DFT results

Within AM05, tetragonal Rb2PbCdCl6 (#123) is found to have a unit-cell volume (10 atoms) of 330.1 Å³ and a volume per atom of 33.01 Å³. InGaSe2 (P-6m2) was studied in PBE+D3, where its unit-cell volume (8 atoms) equals 220.3 Å³ and its volume per atom equals 27.54 Å³.